First-principles data

Q: What does DFT-PBEsol give for MgNiAl2 (space group Cmcm)?
A: The unit cell volume (Z = 4) is 247.9 Å³ and the volume per atom is 15.49 Å³.

Task: estimate the r2SCAN+rVV10 result for USbSe4 (space group P21/m).
Answer: conventional cell volume 315.2 Å³ and number of atoms in the cell 12

Task: estimate the rVV10 result for ZrPtSe₂Te₂ (space group C2/m).
Answer: unit cell volume (12 atoms) 313.3 Å³

Task: estimate the DFT-PBE result for NiSnO₃ (space group R3̄).
Answer: volume of the conventional unit cell (hexagonal axes) 345.0 Å³ and number of atoms in the cell 30

Q: What does DFT (r2SCAN) give for Sr₂Cu₃SnGe₄ (space group P4̄m2)?
A: The cell volume is 199.3 Å³ and the number of atoms in the cell is 10.

Task: estimate the rev-vdW-DF2 result for orthorhombic SnSe (space group Pnma).
Answer: conventional cell volume 218.8 Å³, number of atoms in the cell 8 and volume per atom 27.35 Å³

Q: What does DFT (r2SCAN) give for SrNi3Cu2Si3 (space group Cmcm)?
A: The unit cell volume (36 atoms) is 518.8 Å³.

Q: What does hybrid DFT (HSE06) give for KMn₂P₂ (space group I4/mmm)?
A: The unit cell volume is 215.2 Å³ and the number of atoms in the cell is 10.

Task: estimate the rev-vdW-DF2 result for SnTi₂CGe₂ (space group P3m1).
Answer: cell volume V (Z = 1) 113.9 Å³ and volume per atom 18.98 Å³

Q: What does DFT (r2SCAN) give for Sr₄Rh₂TiO₉ (space group P321)?
A: The cell volume V (48 atoms) is 644.6 Å³.

Task: estimate the r2SCAN+SOC result for MgYZn₄ (space group Immm).
Answer: conventional cell volume 222.3 Å³ and number of atoms in the cell 12

Task: estimate the DFT (r2SCAN) result for HfZrPdN (space group Cmcm).
Answer: unit cell volume (Z = 4) 243.4 Å³

Q: What does DFT (r2SCAN) give for Li3NdBi2 (space group P-3m1)?
A: The cell volume V is 144.8 Å³ and the number of formula units Z is 1.

Q: What does DFT-PBEsol give for Na2CuBi (space group Cmcm)?
A: The conventional cell volume (16 atoms) is 401.6 Å³.

Task: estimate the DFT-PBEsol result for Y₃Ag₂In (space group P4/mmm).
Answer: cell volume (Z = 1) 143.1 Å³

Q: What does GFN1-xTB (tight binding) give for WSSe (space group R3m) (remark: doubtful: it relaxed to a cell whose proportions differ from the given one's by over 8%)?
A: The conventional cell volume (hexagonal axes) is 157.8 Å³ and the number of atoms in the cell is 9.

Q: What does DFT (r2SCAN) give for Co₆BP (space group C2)?
A: The cell volume (32 atoms) is 317.1 Å³.

Q: What does DFT (LDA) give for Ag₃AsO₄ (space group P4̄3n)?
A: The unit-cell volume (16 atoms) is 216.5 Å³ and the volume per atom is 13.53 Å³.

Q: What does DFT (r2SCAN) give for face-centered cubic Sr?
A: The unit cell volume is 226.8 Å³, the number of atoms in the cell is 4 and the volume per atom is 56.70 Å³.

Task: estimate the DFT-PBE result for CsLiH4SO5 (space group Cm).
Answer: unit-cell volume (24 atoms) 318.4 Å³

Q: What does r2SCAN+rVV10 give for perovskite PrCrO₃?
A: The unit cell volume (Z = 4) is 230.4 Å³.

Task: estimate the DFT (LDA) result for ordered PbS₀.₅Te₀.₅ (space group C2/m).
Answer: volume of the unit cell 457.2 Å³, number of atoms in the cell 16 and volume per atom 28.58 Å³

Q: What does DFT (r2SCAN) give for CaZrO₂ (space group P6₃/mmc)?
A: The volume of the conventional unit cell is 100.5 Å³ and the number of atoms in the cell is 8.

Task: estimate the DFT-PBEsol result for BaAlGa (space group P-6m2).
Answer: volume of the unit cell (Z = 1) 86.46 Å³

Task: estimate the DFT (LDA) result for Sb₂Te₃ (space group R3̄m).
Answer: cell volume (hexagonal axes) 463.8 Å³ and number of formula units Z 3

Task: estimate the MACE-MPA-0 (machine-learned potential) result for Na₂GaI₃ (space group C2/c).
Answer: unit cell volume 862.4 Å³ and number of formula units Z 4

Q: What does DFT (r2SCAN) give for NiO (space group Fm3̄m)?
A: The conventional cell volume is 72.16 Å³ and the number of formula units Z is 4.

Q: What does PET-OMAD-S (machine-learned potential) give for SrMgLaIn (space group F4̄3m)?
A: The unit cell volume is 494.9 Å³, the number of atoms in the cell is 16 and the volume per atom is 30.93 Å³.

Q: What does DFT (r2SCAN) give for TaNiP (space group Pnma)?
A: The conventional cell volume (12 atoms) is 152.8 Å³ and the volume per atom is 12.73 Å³.

Q: What does hybrid DFT (HSE06) give for Li₃AgI₄ (space group Pmm2)?
A: The unit cell volume is 269.2 Å³ and the number of formula units Z is 1.

Task: estimate the BLYP result for NiSn (space group P6₃/mmc).
Answer: unit cell volume 74.67 Å³, number of atoms in the cell 4 and volume per atom 18.67 Å³

Task: estimate the DFT (LDA) result for LiTlI₂ (space group Cmcm).
Answer: volume of the conventional unit cell 528.9 Å³ and number of atoms in the cell 16